Formula & Symmetry & System & Method & Remark & Result \\
\hline
Hf$_4$SiN$_3$ & P6$_3$/mmc & - & r2SCAN+SOC & - & near-Fermi-level density of states (DOS, window half-width ≈ 0.4 eV) 0.354 states/eV per atom \\
iron niobium telluride (FeNbTe$_3$) & P2$_1$/m & - & r2SCAN+rVV10 & - & Pugh's ratio B/G 1.34; longitudinal speed of sound 2.90 km s⁻¹; shear wave velocity 1.77 km s⁻¹; Debye velocity 1.96 km s⁻¹; Debye temperature θ$_D$ 195 K; κ$_{ph}$,min 0.40 W/mK \\
intermetallic LaAuAl$_6$ & P4/mmm & - & PET-OMAD-S (machine-learned potential) & - & mean atomic volume 19.7 Å³ per atom \\
lithium neodymium silicide (Li$_2$Nd$_2$Si$_3$) & Cmcm & - & r²SCAN & - & plasma frequency along the a axis 2.0 eV; ω$_p$ (E ∥ b) 1.4 eV; ħω_p,c 1.9 eV \\
Sc3CoGa2Al9 & P4/mmm & - & r²SCAN & - & magnetic moment 0.00 Bohr magnetons per atom \\
tetragonal Mg$_2$TiO$_4$ & - & O$_\text{i}$ & r2SCAN with HSE06 band edges & further charges may be stable & number of singly occupied orbitals in the +1 charge state 1; number of singly occupied orbitals in the 0 charge state 0.00; number of singly occupied orbitals in the -2 charge state 0.00 \\
NbSbO4 & Pna21 & on the r2SCAN+D4 structure & r²SCAN & - & optical dielectric constant 5.70 \\
zinc tungsten oxide (Zn$_2$WO$_5$) & P2$_1$/c & - & r²SCAN & - & calculated density 6.88 g/cm^3; E$_{compound}$ − E$_{competing}$ phases 98 meV/atom; atomization energy per atom 5.06 eV atom⁻¹ \\
intermetallic Y$_3$Zn$_7$Ga$_4$ & C2/m & - & r²SCAN & - & stiffness coefficient c$_{44}$ 67.6 GPa; stiffness coefficient c$_{55}$ 42.7 GPa; stiffness coefficient c$_{66}$ 65.8 GPa; stiffness coefficient c$_{15}$ 0.2 GPa; stiffness coefficient c$_{25}$ -18.1 GPa; stiffness coefficient c$_{35}$ 18.4 GPa \\
strontium indium germanide (Sr$_3$In$_4$Ge$_2$) & C2/m & (110) surface plane, 17.2 Å film & SG4 & - & calculated energy gap 0.00 eV \\
Ag$_8$SeF$_6$ & R$\bar{3}$ & - & r²SCAN & - & calculated energy gap 0.09 eV \\
Rh5Ga2Si & Pbam & - & r²SCAN & - & ρ × λ (worst axis) 32.1 ×10⁻¹⁶ Ω m² \\